Simulation summary

r2SCAN+rVV10 run on CsRu(CN)3 (Fm-3m) finished: unit-cell volume = 1113 Å³, number of formula units Z = 8
DFT (r2SCAN) run on Y2Ni3Ga6 (P-62m) finished: unit-cell volume = 186.7 Å³, number of formula units Z = 1, volume per atom = 16.97 Å³
SevenNet-l3i5 (machine-learned potential) run on PtGe2 (platinum digermanide) (Pnnm) finished: unit-cell volume (Z = 2) = 109.5 Å³
r2SCAN+rVV10 run on 4H-SiC (P63mc) finished: unit-cell volume (8 atoms) = 82.40 Å³
revPBE+D3 run on α-manganese sulfate (remark: D3 may have made this false) finished: unit-cell volume (Z = 4) = 289.9 Å³
DFT (r2SCAN) run on Ta3O7F (Cmmm) finished: unit-cell volume (Z = 2) = 267.5 Å³, volume per atom = 12.16 Å³
DFT-PBEsol run on Co5Ni2SiGe3 (P-6m2) finished: unit-cell volume (11 atoms) = 127.5 Å³
r2SCAN+U run on Fe21O23 (P1) finished: unit-cell volume (44 atoms) = 459.8 Å³, volume per atom = 10.45 Å³
DFT-PBEsol run on ZrPt2Ni (I4/mmm) finished: unit-cell volume (Z = 2) = 120.4 Å³
DFT (r2SCAN) run on ZrNi2Hg3 (P6/mmm) finished: unit-cell volume = 111.3 Å³, number of formula units Z = 1, volume per atom = 18.55 Å³
r2SCAN+D3(BJ) run on Ga3B5N5P3 (P3m1) finished: unit-cell volume (16 atoms) = 174.7 Å³
r2SCAN+rVV10 run on Y5Pb3 (P63/mcm) finished: unit-cell volume = 464.5 Å³, number of atoms in the cell = 16, volume per atom = 29.03 Å³